Simulation summary

β-Mn-type Pd3Ag2S by r2SCAN meta-GGA → molar heat capacity at constant volume at 50 K 70.2 J/(mol K), molar heat capacity at constant volume at 100 K 109.2 J/(mol K), molar heat capacity at constant volume at 200 K 133.8 J/(mol K), molar heat capacity at constant volume at 298 K 141.6 J/(mol K), molar heat capacity at constant volume at 600 K 147.6 J/(mol K), molar heat capacity at constant volume at 1000 K 148.8 J/(mol K)
Ti2Ni2Pd in P4/mbm by r2SCAN meta-GGA → energy above the convex hull 0.0 meV atom⁻¹, atomization energy per atom 5.05 eV atom⁻¹, total density of states (TDOS) at EF 0.55 per eV per atom, bare Sommerfeld coefficient 6.45 mJ/(mol K²), density 7.86 g/cm³
perovskite rubidium cobalt fluoride (RbCoF3) by r²SCAN+U → molar heat capacity at constant volume at 50 K 25.0 J/(mol K), molar heat capacity at constant volume at 100 K 64.5 J/(mol K), molar heat capacity at constant volume at 200 K 100.5 J/(mol K), molar heat capacity at constant volume at 298 K 112.0 J/(mol K), molar heat capacity at constant volume at 600 K 121.5 J/(mol K), molar heat capacity at constant volume at 1000 K 123.5 J/(mol K)
Li2CdI4 in I-4 by r²SCAN+rVV10 → molar heat capacity at constant volume at 50 K 89.6 J/(mol K), molar heat capacity at constant volume at 100 K 126.0 J/(mol K), molar heat capacity at constant volume at 200 K 156.1 J/(mol K), molar heat capacity at constant volume at 298 K 165.2 J/(mol K), molar heat capacity at constant volume at 600 K 172.2 J/(mol K), molar heat capacity at constant volume at 1000 K 173.6 J/(mol K)
BaSrPt in C2/m by r²SCAN+rVV10 → energy above the convex hull 32 meV atom⁻¹, atomization energy per atom 4.07 eV atom⁻¹, total density of states (TDOS) at EF 0.37 per eV per atom, bare Sommerfeld coefficient 2.64 mJ/(mol K²), density 5.63 g/cm³, heat of formation with spin-orbit effects included -0.587 eV atom⁻¹
CaNi2In2 in C2/m by PBEsol+DMFT → Sommerfeld coefficient 8.825 mJ/(mol K²)
Rb2BaCu in P-3m1 by a learned potential, harmonic, on a structure that the potential relaxed and DFT didn't → first phononic band gap edge ratio from a machine-learned interatomic potential (upper/lower, 1 when there is no gap) 1, zero-point vibrational energy (ZPVE) from a machine-learning interatomic potential 11.3 meV atom⁻¹, vibrational entropy at 298 K by a learned potential 237.6 J/(mol K)
MgNi2Si2 in Cmcm by PBEsol+DMFT → Sommerfeld coefficient 4.295 mJ/(mol K²)
MnSb2F12 in P-1 by r²SCAN+U+rVV10 → entropy of lattice vibrations at 50 K 44 J/(mol K), entropy of lattice vibrations at 100 K 120 J/(mol K), entropy of lattice vibrations at 200 K 264 J/(mol K), entropy of lattice vibrations at 298 K 375 J/(mol K), entropy of lattice vibrations at 600 K 608 J/(mol K), entropy of lattice vibrations at 1000 K 790 J/(mol K)
indium(III) phosphate (InPO4) in I41/amd by DFT (PBEsol) → constant-pressure heat capacity at 300 K 102.66 J/(mol K), S_298.15 101.82 J/(mol K), isotropically averaged refractive index n(λ → ∞) 1.864, refractive index difference ne − no 0.072 [measured: InPO4 (orthorhombic, Cmcm): refractive index = 1.618 (middle principal value)]
CaLaBiO in P4/nmm by r²SCAN+rVV10 → energy above the convex hull 92 meV atom⁻¹, atomization energy per atom 5.16 eV atom⁻¹, total density of states (TDOS) at EF 0.18 per eV per atom, bare Sommerfeld coefficient 1.68 mJ/(mol K²), density 6.60 g/cm³, heat of formation with spin-orbit effects included -2.195 eV atom⁻¹
CuSn4S8 in F-43m by r2SCAN meta-GGA → energy above the convex hull 22 meV atom⁻¹, atomization energy per atom 3.58 eV atom⁻¹, total density of states (TDOS) at EF 0.23 per eV per atom, bare Sommerfeld coefficient 6.9 mJ/(mol K²), density 4.56 g/cm³, heat of formation with spin-orbit effects included -0.452 eV atom⁻¹
K2PdCl4 in P4/mmm by r2SCAN meta-GGA → S_298.15 267.33 J/(mol K)
cubic magnesium peroxide (MgO2) by r2SCAN meta-GGA → molar heat capacity at constant volume at 50 K 2.1 J/(mol K), molar heat capacity at constant volume at 100 K 13.5 J/(mol K), molar heat capacity at constant volume at 200 K 39.3 J/(mol K), molar heat capacity at constant volume at 298 K 53.1 J/(mol K), molar heat capacity at constant volume at 600 K 67.8 J/(mol K), molar heat capacity at constant volume at 1000 K 72.0 J/(mol K)
Sc2MgAu4Sn in R-3m by r2SCAN meta-GGA → energy above the convex hull 88 meV atom⁻¹, atomization energy per atom 4.05 eV atom⁻¹, total density of states (TDOS) at EF 0.48 per eV per atom, bare Sommerfeld coefficient 8.96 mJ/(mol K²), density 11.17 g/cm³, heat of formation with spin-orbit effects included -0.724 eV atom⁻¹
MgRhPtAl in F-43m by PBEsol+DMFT → Sommerfeld coefficient 5.208 mJ/(mol K²)
TaFe2Pd8 in C2/m by r2SCAN meta-GGA → energy above the convex hull 38 meV atom⁻¹, atomization energy per atom 4.81 eV atom⁻¹, total density of states (TDOS) at EF 0.54 per eV per atom, bare Sommerfeld coefficient 13.9 mJ/(mol K²), density 11.74 g/cm³, heat of formation with spin-orbit effects included -0.256 eV atom⁻¹
Ti6In2O in P-3m1 by PBEsol+DMFT → Sommerfeld coefficient 31.347 mJ/(mol K²)
SrAgAu2In in I-4m2 by r2SCAN meta-GGA → energy above the convex hull 17 meV atom⁻¹, atomization energy per atom 3.32 eV atom⁻¹, total density of states (TDOS) at EF 0.31 per eV per atom, bare Sommerfeld coefficient 3.70 mJ/(mol K²), density 9.87 g/cm³, heat of formation with spin-orbit effects included -0.546 eV atom⁻¹
LiCu2Se2 in P-3m1 by r2SCAN meta-GGA → energy above the convex hull 11 meV atom⁻¹, atomization energy per atom 3.44 eV atom⁻¹, total density of states (TDOS) at EF 0.65 per eV per atom, bare Sommerfeld coefficient 7.65 mJ/(mol K²), density 5.55 g/cm³
ScTiNi in P-62m by PBEsol+DMFT → Sommerfeld coefficient 5.022 mJ/(mol K²)
ZrPd3Si3 in Cmcm by r2SCAN meta-GGA → energy above the convex hull 6 meV atom⁻¹, atomization energy per atom 5.30 eV atom⁻¹, total density of states (TDOS) at EF 0.26 per eV per atom, bare Sommerfeld coefficient 4.20 mJ/(mol K²), density 7.79 g/cm³
CaMgSn in Pnma by r2SCAN meta-GGA → molar heat capacity at constant volume at 50 K 24.3 J/(mol K), molar heat capacity at constant volume at 100 K 51.0 J/(mol K), molar heat capacity at constant volume at 200 K 67.2 J/(mol K), molar heat capacity at constant volume at 298 K 71.1 J/(mol K), molar heat capacity at constant volume at 600 K 73.8 J/(mol K), molar heat capacity at constant volume at 1000 K 74.4 J/(mol K)
BaPtN in P42/mmc by r2SCAN meta-GGA → energy above the convex hull 0.0 meV atom⁻¹, atomization energy per atom 4.94 eV atom⁻¹, total density of states (TDOS) at EF 0.28 per eV per atom, bare Sommerfeld coefficient 2.01 mJ/(mol K²), density 9.14 g/cm³, heat of formation with spin-orbit effects included -0.754 eV atom⁻¹